First-principles data

Stillinger-Weber (force field) gives Cd4SSeTe2 (P3m1, trigonal) a unit cell volume (8 atoms) of 239.4 Å³ and a volume per atom of 29.93 Å³. r²SCAN+rVV10 gives Cs3Sb2Br9 (P-3m1, trigonal) a unit cell volume of 513.1 Å³ and a number of formula units Z of 1. HSE06+D3(BJ) gives Hf2ZrTeS4Se (Cm) a unit cell volume (Z = 2) of 417.3 Å³. rev-vdW-DF2 gives YIrSn2 (Cmcm, orthorhombic) a unit cell volume of 349.8 Å³ and a number of atoms in the cell of 16. r²SCAN+rVV10 predicts that BiAl2Se4 (P4/nnc, tetragonal) has a unit cell volume (Z = 4) of 755.7 Å³. DFT-PBE gives ZrSi7C8 (Pm, monoclinic) a unit cell volume (Z = 1) of 180.0 Å³. DFT-PBEsol predicts that Rb2LiCrI6 (P-3m1, trigonal) has a unit cell volume (10 atoms) of 369.7 Å³. r²SCAN+U predicts that Ba2Fe2GeO7 (P21, monoclinic) has a unit cell volume of 392.9 Å³ and a number of formula units Z of 2. AM05 predicts that monoclinic NaOH has a unit cell volume (Z = 2) of 65.30 Å³ and a volume per atom of 10.88 Å³. r²SCAN+rVV10 gives Ag2CdZn3Ga2S8 (P1) a unit cell volume of 335.2 Å³ and a number of formula units Z of 1. DFT-r2SCAN gives LaNiIrO6 (P312, trigonal) a unit cell volume of 114.5 Å³ and a number of atoms in the cell of 9. MS2 predicts that LiNbIrAl (F-43m, cubic) has a unit cell volume (Z = 4) of 229.3 Å³ and a volume per atom of 14.33 Å³. DFT-r2SCAN predicts that CoP3 (Im-3) has a unit cell volume (32 atoms) of 454.7 Å³. DFT-r2SCAN predicts that Ti3ZrO8 (P-4m2, tetragonal) has a unit cell volume of 122.5 Å³ and a number of formula units Z of 1. DFT-PBE predicts that Cu2CoNi (P2/m, monoclinic) has a unit cell volume of 45.91 Å³, a number of formula units Z of 1 and a volume per atom of 11.48 Å³. DFT-PBEsol predicts that CaZnO2 (P4/mmm) has a unit cell volume of 46.97 Å³ and a number of formula units Z of 1. DFT-r2SCAN gives KMgCl3 (Pm-3m, cubic) a unit cell volume (5 atoms) of 123.0 Å³ and a volume per atom of 24.60 Å³. DFT (LDA) gives wurtzite AlP a unit cell volume (Z = 2) of 80.16 Å³. PET-MAD-S 1.6+D3(BJ) (machine-learned potential) predicts that alpha-Ge3N4 has a unit cell volume (28 atoms) of 343.5 Å³ and a volume per atom of 12.27 Å³. r²SCAN+rVV10 gives LiBiSe2 (R-3m, rhombohedral) a unit cell volume (hexagonal axes) of 286.2 Å³, a number of atoms in the cell of 12 and a volume per atom of 23.85 Å³. DFT-PBE gives TlAg3Te2 (Pmn21) a unit cell volume of 351.8 Å³ and a number of atoms in the cell of 12. DFT-PBEsol gives ReIr3 (P63/mmc, hexagonal) a unit cell volume (Z = 2) of 112.8 Å³. PET-OMat-S (machine-learned potential) gives SrZn3Al (I4mm) a unit cell volume (Z = 2) of 211.7 Å³. rev-vdW-DF2 gives WTiP2I2 (P-6m2, hexagonal) a unit cell volume of 146.1 Å³ and a number of formula units Z of 1.